Simulation summary

r²SCAN+rVV10 run on triclinic C12H11HgI2N9O (space group P-1) finished: mean atoms-in-molecules (AIM) basin volume for Hg = 25.6 Å3, mean atoms-in-molecules (AIM) basin volume for C = 9.2 Å3, mean atoms-in-molecules (AIM) basin volume for O = 21.5 Å3, mean atoms-in-molecules (AIM) basin volume for N = 13.0 Å3, mean atoms-in-molecules (AIM) basin volume for H = 5.7 Å3, mean atoms-in-molecules (AIM) basin volume for I = 51.1 Å3
r2SCAN run on monoclinic CrFeRbS3 (space group P2_1/m) finished: mean atoms-in-molecules (AIM) basin volume for Rb = 27.0 Å3, mean atoms-in-molecules (AIM) basin volume for Fe = 11.7 Å3, mean atoms-in-molecules (AIM) basin volume for Cr = 9.9 Å3, mean atoms-in-molecules (AIM) basin volume for S = 27.2 Å3
r2SCAN run on tetragonal GaNiTa4 (space group I422) finished: mean atoms-in-molecules (AIM) basin volume for Ta = 16.6 Å3, mean atoms-in-molecules (AIM) basin volume for Ni = 15.0 Å3, mean atoms-in-molecules (AIM) basin volume for Ga = 15.5 Å3
r2SCAN run on rhombohedral IrCdBa3O6 (space group R-3c) finished: mean atoms-in-molecules (AIM) basin volume for Ba = 23.0 Å3, mean atoms-in-molecules (AIM) basin volume for Cd = 16.5 Å3, mean atoms-in-molecules (AIM) basin volume for Ir = 11.9 Å3, mean atoms-in-molecules (AIM) basin volume for O = 13.3 Å3
r2SCAN run on RuZn2 (space group I41/amd) finished: mean atoms-in-molecules (AIM) basin volume for Ru = 17.0 Å3, mean atoms-in-molecules (AIM) basin volume for Zn = 12.0 Å3
r²SCAN+rVV10 run on rhombohedral ordered Ba0.5Ca0.5InI3 (space group R3) finished: mean atoms-in-molecules (AIM) basin volume for Ba = 29.7 Å3, mean atoms-in-molecules (AIM) basin volume for Ca = 14.8 Å3, mean atoms-in-molecules (AIM) basin volume for In = 33.8 Å3, mean atoms-in-molecules (AIM) basin volume for I = 55.6 Å3
r²SCAN+rVV10 run on monoclinic ordered K0.4Na0.6At (space group C2/m) finished: mean atoms-in-molecules (AIM) basin volume for K = 23.9 Å3, mean atoms-in-molecules (AIM) basin volume for Na = 10.9 Å3, mean atoms-in-molecules (AIM) basin volume for At = 64.9 Å3
r2SCAN run on Fe6AlGe (space group P4/mmm) finished: mean atoms-in-molecules (AIM) basin volume for Fe = 12.5 Å3, mean atoms-in-molecules (AIM) basin volume for Al = 7.1 Å3, mean atoms-in-molecules (AIM) basin volume for Ge = 14.7 Å3
r2SCAN run on rhombohedral PtPd3Rb2O6 (space group R-3m) finished: mean atoms-in-molecules (AIM) basin volume for Rb = 25.3 Å3, mean atoms-in-molecules (AIM) basin volume for Pd = 19.5 Å3, mean atoms-in-molecules (AIM) basin volume for Pt = 12.9 Å3, mean atoms-in-molecules (AIM) basin volume for O = 12.5 Å3
r²SCAN+U run on trigonal UInSrBr6 (space group P-31c) finished: mean atoms-in-molecules (AIM) basin volume for Sr = 19.9 Å3, mean atoms-in-molecules (AIM) basin volume for In = 34.0 Å3, mean atoms-in-molecules (AIM) basin volume for U = 23.0 Å3, mean atoms-in-molecules (AIM) basin volume for Br = 45.0 Å3
r²SCAN+rVV10 run on monoclinic Th2YCs3Se6 (space group C2/m) finished: mean atoms-in-molecules (AIM) basin volume for Cs = 36.9 Å3, mean atoms-in-molecules (AIM) basin volume for Y = 16.2 Å3, mean atoms-in-molecules (AIM) basin volume for Th = 23.6 Å3, mean atoms-in-molecules (AIM) basin volume for Se = 36.5 Å3
r2SCAN run on LaMnSi2 (space group Pnma) finished: mean atoms-in-molecules (AIM) basin volume for La = 21.7 Å3, mean atoms-in-molecules (AIM) basin volume for Mn = 14.4 Å3, mean atoms-in-molecules (AIM) basin volume for Si = 21.2 Å3